First-principles data

[PET-OMat-S (machine-learned potential)] Mo3Pb (Pm-3n): unit cell volume = 138.3 Å³, number of formula units Z = 2
[PBEsol] monoclinic ordered KAl₀.₅In₀.₅Sb (Cm, no. 8): cell volume (12 atoms) = 406.3 Å³
[r2SCAN+rVV10] orthorhombic CsCeAuSe₃ (Cmcm, no. 63): unit cell volume = 716.6 Å³, number of formula units Z = 4
[r2SCAN+rVV10] triclinic C₁₆H₃₄Cu₂N₈O₂PtS₄ (P-1, no. 2): unit-cell volume = 654.6 Å³, number of atoms in the cell = 67
[r²SCAN] tetragonal LaNi₄Cu₈ (I4/mmm, no. 139): unit-cell volume (26 atoms) = 334.6 Å³, volume per atom = 12.87 Å³
[PBE] cubic ScMo₃C₄ (Pm-3m, no. 221): volume of the conventional unit cell = 85.04 Å³, number of atoms in the cell = 8
[r2SCAN+D3(BJ)] ilmenite-type LiNbO₃: volume of the unit cell (hexagonal axes) = 328.1 Å³, number of formula units Z = 6
[r²SCAN] orthorhombic RhPtZnCd (Pmmm, no. 47): unit-cell volume (4 atoms) = 61.02 Å³